Computed values

According to r²SCAN, Na3TlO2 (sodium thallium oxide) (Pnma) has a rms displacement at 298 K (O, a) of 0.101 Å, a rms displacement at 298 K (O, b) of 0.103 Å and a rms displacement at 298 K (O, c) of 0.113 Å. At the r²SCAN level, Mg2CrN3 (magnesium chromium nitride) (Cmc21) shows a rms displacement at 298 K (Mg, a) of 0.073 Å, a rms displacement at 298 K (Mg, b) of 0.074 Å, a rms displacement at 298 K (Mg, c) of 0.096 Å, a rms displacement at 298 K (Cr, a) of 0.056 Å, a rms displacement at 298 K (Cr, b) of 0.057 Å and a rms displacement at 298 K (Cr, c) of 0.063 Å. According to r²SCAN, B2Li3O6Y (P21/c) has a rms displacement at 298 K (B, a) of 0.074 Å, a rms displacement at 298 K (B, b) of 0.081 Å, a rms displacement at 298 K (B, c) of 0.076 Å, a rms displacement at 298 K (O, a) of 0.083 Å, a rms displacement at 298 K (O, b) of 0.097 Å and a rms displacement at 298 K (O, c) of 0.085 Å. At the r²SCAN level, Cu3NbTe2S2 (Cmm2) shows a rms displacement at 298 K (Te, a) of 0.087 Å, a rms displacement at 298 K (Te, b) of 0.108 Å, a rms displacement at 298 K (Te, c) of 0.103 Å, a rms displacement at 298 K (S, a) of 0.103 Å, a rms displacement at 298 K (S, b) of 0.094 Å and a rms displacement at 298 K (S, c) of 0.100 Å.